Crystal	Space group	Theory	K_0 [GPa]
MgCo2Pb	P4/mmm	MACE-MPA-0 (machine-learned potential)	98
Zr4Al2S	C2/m	DFT-r2SCAN	119
CaYCr2O8	F222	r²SCAN+U	112
Nb2CoAl3	R-3m	DFT-HSE06	176
magnesium telluride	F-43m	r²SCAN+rVV10	38
Sc2NS	R-3m	DFT-PBEsol	149
Mg3NiPd2In3	P-62m	DFT-r2SCAN	87
Y5HfIr6	Cmmm	DFT-r2SCAN	149
NH4V3O7	P-1	r²SCAN+U+rVV10	79
CmAs	Fm-3m	r²SCAN+rVV10	77
Er5Pt2Bi	I4/mcm	DFT-r2SCAN	72